First-principles data

formula & symmetry & functional & result \\
\hline
Cs2PbSn2S4 & C2/m & r²SCAN+rVV10 & hole effective mass along [010] 0.28 m0; hole effective mass at 3 degrees from the crystallographic a direction 3.4 m0; hole effective mass at 3° from the c* axis 4.7 m0 \\
trigonal cesium barium magnesium bromide Cs3BaMg2Br9 & #164 & r²SCAN+rVV10 & m_h (∥ ab) 2.0 m0; hole mass parallel to the c-axis 2.8 m0 \\
monoclinic strontium iridium vanadium oxide SrIrVO6 & #5 & r2SCAN & hole effective mass m_h* at 16° from [001] 8.0 m0; hole effective mass along [010] 18 m0 \\
Zn2TeS & Cm & r2SCAN & hole effective mass along [010] 0.16 m0; hole effective mass at 22° from the c* axis 1.1 m0; hole effective mass at 22 degrees from the crystallographic a direction 12 m0 \\
monoclinic BaZrAs2O8 & #12 & r2SCAN & hole effective mass along [010] 2.2 m0; hole effective mass at 19° from [10−1] 3.7 m0; hole effective mass at 14° from [101] 42 m0 \\
orthorhombic lanthanum iridium oxide LaIrO3 & #62 & r2SCAN & hole effective mass along [010] 1.0 m0; hole mass parallel to the c-axis 1.7 m0; a-axis hole mass m_h,a 2.4 m0 \\
triclinic SrMgSnP2O8 & #2 & r2SCAN & a-axis hole mass m_h,a 0.94 m0 \\
rhombohedral protactinium manganese hydride PaMnH6 & #166 & r2SCAN & m_h (∥ ab) 2.1 m0; hole mass parallel to the c-axis 3.0 m0 \\
RbK2Au3As2 & R-3m & r²SCAN+rVV10 & m_h (∥ ab) 0.40 m0; hole mass parallel to the c-axis 2.1 m0 \\
monoclinic scandium bromide ScBr4 & #12 & r²SCAN+rVV10 & hole effective mass at 4° from [10−1] 2.2 m0; hole effective mass at 24° from [101] 11 m0; hole effective mass along [010] 48 m0 \\
K5(PO4)F2 & Amm2 & r2SCAN & a-axis hole mass m_h,a 2.5 m0 \\
monoclinic cesium silver zinc chloride CsAgZn2Cl6 & #15 & r²SCAN+rVV10 & hole effective mass m_h* at 9° from [001] 9.9 m0; hole effective mass at 9° from the normal to the bc plane 26 m0; hole effective mass along [010] 27 m0 \\